ab initio molecular dynamics (r2SCAN, at a learned potential's melting point) run on intermetallic MgAu₃Al₅ [Imm2], temperature: melting, phases: both finished: latent heat of melting from ab initio MD = 224.1 kJ/mol, relative volume change upon fusion = 0.20 %, density ρ in the molten state at the predicted melting temperature (ab initio MD) = 7.13 g/cm^3, DFT-MD melt DOS(EF) at the computed melting point = 0.34 per eV and atom, solid-phase volume Vs at the calculated Tm (AIMD) = 19.39 Å^3/atom
ab initio molecular dynamics (r2SCAN, at a learned potential's melting point) run on intermetallic CaRh₃Ga₂ [P6/mmm] finished: latent heat of melting from ab initio MD = 156.6 kJ/mol, relative volume change upon fusion = 2.7 %, solid-phase volume Vs at the calculated Tm (AIMD) = 18.10 Å^3/atom, density ρ in the molten state at the predicted melting temperature (ab initio MD) = 7.27 g/cm^3, AIMD mean atomic diffusivity in the liquid at the calculated Tm = 1.4 10⁻⁵ cm²/s, DFT-MD melt DOS(EF) at the computed melting point = 0.66 per eV and atom
ab initio molecular dynamics (r2SCAN, at a learned potential's melting point) run on La₂InSi₂ (lanthanum indium silicide) [Pbam] finished: latent heat of melting from ab initio MD = 133.5 kJ/mol, relative volume change upon fusion = 7.1 %, solid-phase volume Vs at the calculated Tm (AIMD) = 27.46 Å^3/atom, density ρ in the molten state at the predicted melting temperature (ab initio MD) = 5.07 g/cm^3, DFT-MD melt DOS(EF) at the computed melting point = 0.63 per eV and atom
ab initio molecular dynamics (r2SCAN, at a learned potential's melting point) run on Hf₅Ge₃ (hafnium germanide) [P6₃/mcm] finished: latent heat of melting from ab initio MD = 320.8 kJ/mol, relative volume change upon fusion = 7.2 %, solid-phase volume Vs at the calculated Tm (AIMD) = 20.74 Å^3/atom, density ρ in the molten state at the predicted melting temperature (ab initio MD) = 10.36 g/cm^3, AIMD mean atomic diffusivity in the liquid at the calculated Tm = 2.0 10⁻⁵ cm²/s, DFT-MD melt DOS(EF) at the computed melting point = 0.79 per eV and atom
ab initio molecular dynamics (r2SCAN, at a learned potential's melting point) run on Ca5Al2Bi6 [Pbam] finished: latent heat of melting from ab initio MD = 217 kJ/mol, relative volume change upon fusion = 5.2 %, solid-phase volume Vs at the calculated Tm (AIMD) = 33.31 Å^3/atom, density ρ in the molten state at the predicted melting temperature (ab initio MD) = 5.50 g/cm^3, DFT-MD melt DOS(EF) at the computed melting point = 0.28 per eV and atom
ab initio molecular dynamics (r2SCAN, at a learned potential's melting point) run on intermetallic Zr₄CuAl₇ [R3̄m], temperature: melting, phases: both finished: latent heat of melting from ab initio MD = 406 kJ/mol, (V_liq − V_sol)/V_sol at the melting point from ab initio MD = 8.2 %, density ρ in the molten state at the predicted melting temperature (ab initio MD) = 4.28 g/cm^3, AIMD mean atomic diffusivity in the liquid at the calculated Tm = 1.7 10⁻⁵ cm²/s, DFT-MD melt DOS(EF) at the computed melting point = 0.63 per eV and atom, solid-phase volume Vs at the calculated Tm (AIMD) = 18.45 Å^3/atom
ab initio molecular dynamics (r2SCAN, at a learned potential's melting point) run on Hf₃CuSi₃ (hafnium copper silicide) [C2/m] finished: latent heat of melting from ab initio MD = 305.2 kJ/mol, relative volume change upon fusion = 8.8 %, solid-phase volume Vs at the calculated Tm (AIMD) = 17.25 Å^3/atom, density ρ in the molten state at the predicted melting temperature (ab initio MD) = 8.63 g/cm^3, DFT-MD melt DOS(EF) at the computed melting point = 0.58 per eV and atom